First-principles data

nickel trialuminide (Pmmm, no. 47) / DFT (LDA) / conventional cell volume (Z = 1): 53.93 Å³ / volume per atom: 13.48 Å³
CuYOS (R-3m, no. 166) / DFT-HSE06 / cell volume V (hexagonal axes, 24 atoms): 371.1 Å³ / volume per atom: 15.46 Å³
InCu3AuAg (P3m1, no. 156) / PET-OMat-S (machine-learned potential) / conventional cell volume (6 atoms): 92.45 Å³ / volume per atom: 15.41 Å³
Sn3Si2Ge2C3 (Cm) / DFT-PBEsol / unit-cell volume (20 atoms): 338.8 Å³
SnZnLa (P-6m2, no. 187) / DFT-r2SCAN / volume of the unit cell: 79.29 Å³ / number of atoms in the cell: 3 / volume per atom: 26.43 Å³
CuTiGeSi (P4/nmm, no. 129) / PET-OMat-S (machine-learned potential) / cell volume V: 115.2 Å³ / number of atoms in the cell: 8
CuAg2PS4 (I-4, no. 82) / DFT-r2SCAN / unit-cell volume (16 atoms): 318.7 Å³ / volume per atom: 19.92 Å³
Nb2Te6I (P21/c, no. 14) / r2SCAN+rVV10 / cell volume (Z = 4): 1124 Å³
MoO3·2H2O (C2/m) / r2SCAN+rVV10 / unit cell volume: 418.0 Å³ / number of formula units Z: 4
GaCd2LiSe4 (I-4, no. 82) / r2SCAN+rVV10 / volume of the unit cell (Z = 2): 406.2 Å³
RuCo2IrRh2Al6 (Pmm2) / HSEsol / conventional cell volume: 147.4 Å³ / number of formula units Z: 1 / volume per atom: 12.28 Å³
Ba2SbI (R-3m, no. 166) / DFT-r2SCAN / unit cell volume (hexagonal axes): 557.4 Å³ / number of atoms in the cell: 12
Sc2VAsO8 (Amm2) / DFT-r2SCAN / unit-cell volume: 311.4 Å³ / number of atoms in the cell: 24
Ni2LaP2 (I4/mmm, no. 139) / DFT-PBEsol / cell volume: 149.2 Å³ / number of formula units Z: 2 / volume per atom: 14.92 Å³
defect chalcopyrite mercury thiogallate / HSE06+D3 / unit cell volume (14 atoms): 305.1 Å³ / volume per atom: 21.79 Å³
SnZrSe4 (P3m1, no. 156) / PET-OMat-S+D3(BJ) (machine-learned potential) / unit cell volume (6 atoms): 151.6 Å³ / volume per atom: 25.26 Å³
Al2SnZnMg (I4mm, no. 107) / DFT-r2SCAN / unit cell volume (Z = 2): 204.6 Å³ / volume per atom: 20.46 Å³
Mo7Rh (Amm2) / DFT-PBEsol / conventional cell volume: 244.4 Å³ / number of atoms in the cell: 16
hcp rubidium / DFT (LDA) / unit cell volume: 156.4 Å³ / number of atoms in the cell: 2
RbVH2P2O6 (Cmc21, no. 36) / r2SCAN+U / unit cell volume (48 atoms): 632.6 Å³ / volume per atom: 13.18 Å³
ScRu3C (Pm-3m) / SOGGA / conventional cell volume: 65.10 Å³ / number of formula units Z: 1
Ho2BaS4 (Pnma, no. 62) / r2SCAN+rVV10 / unit cell volume: 702.8 Å³ / number of formula units Z: 4
Al7Fe5Er (Imm2, no. 44) / DFT-PBE / unit cell volume (Z = 2): 373.1 Å³ / volume per atom: 14.35 Å³
GaMn3Zr2 (R-3m, no. 166) / DFT-r2SCAN / cell volume V (hexagonal axes, 18 atoms): 302.8 Å³
AuAg2 (C2/c, no. 15) / EAM (force field) / volume of the conventional unit cell: 201.4 Å³ / number of atoms in the cell: 12
Fe2Nb2Sc2Si3Ge (Cm, no. 8) / r2SCAN+rVV10 / cell volume: 305.8 Å³ / number of formula units Z: 2 / volume per atom: 15.29 Å³
Na2BiVO6 (R3) / DFT-PBEsol / volume of the unit cell (hexagonal axes, Z = 3): 352.8 Å³ / volume per atom: 11.76 Å³
CuIr2B (Cmcm, no. 63) / DFT-r2SCAN / unit cell volume: 189.0 Å³ / number of formula units Z: 4
YSnSbS4 (I-4m2, no. 119) / PET-OMAD-S (machine-learned potential) / volume of the unit cell (14 atoms): 336.7 Å³
Co3Pt2Ni3 (P-4m2) / DFT (LDA) / unit cell volume (Z = 1): 90.80 Å³
Cu3SbF12 (Im-3m, no. 229) / DFT-r2SCAN / cell volume V: 465.3 Å³ / number of atoms in the cell: 32
AlSbO3 (R-3, no. 148) / DFT-PBE / volume of the unit cell (hexagonal axes): 499.2 Å³ / number of formula units Z: 6